{"compound": "Pb2BeSSe2", "space_group": "I4mm, No. 107", "method": "PET-OMAD-S (machine-learned potential)", "unit-cell volume (12 atoms) [Å³]": 282.1}
{"compound": "Ba3Ni2TaO9", "space_group": "Cm", "method": "r2SCAN+U", "unit-cell volume [Å³]": 414.3, "number of formula units Z": 2}
{"compound": "bixbyite-type Ni2O3", "method": "OFR2", "unit-cell volume (Z = 16) [Å³]": 731.6}
{"compound": "U3ReO12 (uranium rhenium oxide)", "space_group": "Im-3m, No. 229", "method": "r²SCAN", "unit-cell volume (32 atoms) [Å³]": 539.5}
{"compound": "Rb2Cu3ZnF12 (rubidium copper zinc fluoride)", "space_group": "R-3m, No. 166", "method": "r²SCAN", "unit-cell volume (hexagonal axes, 54 atoms) [Å³]": 782.5}
{"compound": "zinc-blende BeSe", "space_group": "F-43m", "method": "LDA", "unit-cell volume (Z = 4) [Å³]": 131.5}
{"compound": "half-Heusler YPdBi", "space_group": "F-43m", "method": "PBE", "unit-cell volume (Z = 4) [Å³]": 304.5, "volume per atom [Å³]": 25.37}
{"compound": "Lu2TiO5 (lutetium titanium oxide)", "space_group": "Cmcm, No. 63", "method": "r²SCAN", "unit-cell volume [Å³]": 443.5, "number of atoms in the cell": 32}
{"compound": "TiSiO4", "space_group": "F-43m, No. 216", "method": "HSE06", "unit-cell volume (Z = 4) [Å³]": 487.2, "volume per atom [Å³]": 20.30}
{"compound": "CuAl2SiTe6", "space_group": "P3, No. 143", "method": "r2SCAN+rVV10", "unit-cell volume [Å³]": 1741, "number of formula units Z": 6}
{"compound": "GeO2", "space_group": "I4/m", "method": "HSE06", "unit-cell volume [Å³]": 1416, "number of formula units Z": 48}
{"compound": "LaLuO3 (lanthanum lutetium oxide)", "space_group": "P-6m2, No. 187", "method": "r2SCAN+D3(BJ)", "unit-cell volume (Z = 1) [Å³]": 99.22}
{"compound": "ordered InP0.75As0.25", "space_group": "P3m1, No. 156", "method": "PBEsol+D3(BJ)", "unit-cell volume (8 atoms) [Å³]": 202.4, "volume per atom [Å³]": 25.30}
{"compound": "LaPd5Sn2", "space_group": "Immm", "method": "r²SCAN", "unit-cell volume (16 atoms) [Å³]": 317.0, "volume per atom [Å³]": 19.81}
{"compound": "ordered Na2AuSb0.5As0.5", "space_group": "Amm2, No. 38", "method": "PBE", "unit-cell volume [Å³]": 398.7, "number of atoms in the cell": 16, "volume per atom [Å³]": 24.92}
{"compound": "HfSSe", "space_group": "C2/m, No. 12", "method": "r2SCAN+rVV10", "unit-cell volume (Z = 4) [Å³]": 286.4, "volume per atom [Å³]": 23.87}
{"compound": "IrCo5 intermetallic", "space_group": "P-62m, No. 189", "method": "r2SCAN+rVV10", "unit-cell volume (6 atoms) [Å³]": 67.78}
{"compound": "LiSr2NTe", "space_group": "P4/mmm", "method": "r²SCAN", "unit-cell volume [Å³]": 119.4, "number of atoms in the cell": 5}
{"compound": "ordered Ba0.5Ca0.5TiO3", "space_group": "P4/mmm, No. 123", "method": "PET-OMat-S+D3(BJ) (machine-learned potential)", "unit-cell volume [Å³]": 121.8, "number of atoms in the cell": 10}
{"compound": "MnAg20Au15", "space_group": "Pmm2", "method": "r²SCAN", "unit-cell volume (Z = 1) [Å³]": 624.2}
{"compound": "PrTiGe (praseodymium titanium germanide)", "space_group": "P4/nmm, No. 129", "method": "SevenNet-l3i5 (machine-learned potential)", "unit-cell volume [Å³]": 137.9, "number of formula units Z": 2}
{"compound": "KSnH (potassium tin hydride)", "space_group": "Ama2, No. 40", "method": "PET-OMAD-S (machine-learned potential)", "unit-cell volume (12 atoms) [Å³]": 319.2}
{"compound": "InAl5As3P3", "space_group": "P3m1", "method": "PBEsol", "unit-cell volume [Å³]": 268.9, "number of atoms in the cell": 12, "volume per atom [Å³]": 22.41}
{"compound": "Ta4Nb4Mo3 intermetallic", "space_group": "C2/m, No. 12", "method": "r²SCAN", "unit-cell volume (22 atoms) [Å³]": 380.2, "volume per atom [Å³]": 17.28}
{"compound": "anatase (TiO2)", "method": "PET-OMat-S (machine-learned potential)", "unit-cell volume [Å³]": 140.7, "number of formula units Z": 4}
{"compound": "Sr4MnO5 (strontium manganese oxide)", "space_group": "Pmmm, No. 47", "method": "PBE", "unit-cell volume (20 atoms) [Å³]": 319.4, "volume per atom [Å³]": 15.97}
{"compound": "Zr2Au3", "space_group": "P4/nmm", "method": "r²SCAN", "unit-cell volume (Z = 2) [Å³]": 192.2}
{"compound": "AgInS2", "space_group": "Pna21", "method": "r2SCAN+rVV10", "unit-cell volume [Å³]": 388.3, "number of formula units Z": 4, "volume per atom [Å³]": 24.27}
{"compound": "CsRbLiSb (cesium rubidium lithium antimonide)", "space_group": "P2_1/m, No. 11", "method": "PBEsol", "unit-cell volume (8 atoms) [Å³]": 318.4}
{"compound": "SrAg2Te2 (strontium silver telluride)", "space_group": "P-3m1, No. 164", "method": "r2SCAN+rVV10", "unit-cell volume (Z = 1) [Å³]": 144.2}
{"compound": "CoGaGe (cobalt gallium germanide)", "space_group": "P4/nmm, No. 129", "method": "r²SCAN", "unit-cell volume [Å³]": 85.14, "number of formula units Z": 2}
{"compound": "PdAlSi (palladium aluminum silicide)", "space_group": "F-43m, No. 216", "method": "PBE", "unit-cell volume [Å³]": 198.2, "number of atoms in the cell": 12}